AgCu2Zn4 (space group I4/mmm)
functional: vdW-DF2
volume of the unit cell: 231.3 Å³
number of atoms in the cell: 14
volume per atom: 16.52 Å³

Ge<sub>7</sub>Se<sub>8</sub>Sn (space group Cm, monoclinic)
functional: r2SCAN+rVV10
cell volume V: 774.0 Å³
number of formula units Z: 2

Hf2Al (space group Amm2)
functional: PET-OMat-S (machine-learned potential)
unit cell volume: 245.1 Å³
number of atoms in the cell: 12

LaBi2Pb (space group P4/mmm)
functional: MACE-MPA-0 (machine-learned potential)
volume of the unit cell: 126.4 Å³
number of atoms in the cell: 4

Cr<sub>3</sub>CoAs<sub>4</sub> (chromium cobalt arsenide) (space group P2/m, monoclinic)
functional: DFT-PBEsol
cell volume V (Z = 1): 118.4 Å³

ScNiGe<sub>2</sub> (scandium nickel germanide) (space group Immm, orthorhombic)
functional: DFT-r2SCAN
unit cell volume: 515.2 Å³
number of formula units Z: 8
volume per atom: 16.10 Å³

RbIrTe<sub>2</sub> (rubidium iridium telluride) (space group P6<sub>3</sub>/mmc, hexagonal)
functional: DFT-r2SCAN
unit cell volume: 236.2 Å³
number of formula units Z: 2
volume per atom: 29.53 Å³

AlGaNP (space group Pmm2, orthorhombic)
functional: rev-vdW-DF2
conventional cell volume: 61.27 Å³
number of formula units Z: 1

Sc2SnTe (space group I41/amd)
functional: r2SCAN+rVV10
cell volume: 405.1 Å³
number of formula units Z: 4

Li<sub>4</sub>ScOsO<sub>6</sub> (lithium scandium osmium oxide) (space group C2, monoclinic)
functional: DFT-r2SCAN
unit cell volume (Z = 2): 225.4 Å³
volume per atom: 9.390 Å³

Hf-Fe-Cd compound HfFeCd<sub>4</sub> (space group F-43m, cubic)
functional: mBEEF
remark: not the ground state
unit-cell volume: 477.0 Å³
number of atoms in the cell: 24

Br<sub>2</sub>Cl<sub>4</sub>Cs<sub>2</sub>Ti (space group Imm2, orthorhombic)
functional: DFT-PBEsol
volume of the conventional unit cell (18 atoms): 554.7 Å³

VI3 (space group R-3)
functional: DFT-r2SCAN
cell volume (hexagonal axes): 902.6 Å³
number of formula units Z: 6

RuPtCuAl6 (space group P4mm)
functional: DFT-PBEsol
volume of the unit cell (9 atoms): 151.3 Å³

actinium dihydride (space group Fm-3m, cubic)
functional: DFT-r2SCAN
unit cell volume: 207.4 Å³
number of formula units Z: 4
volume per atom: 17.28 Å³

Ti-Mn-Al compound Ti<sub>8</sub>MnAl<sub>2</sub> (space group Immm, orthorhombic)
functional: DFT-r2SCAN
unit cell volume (Z = 2): 361.5 Å³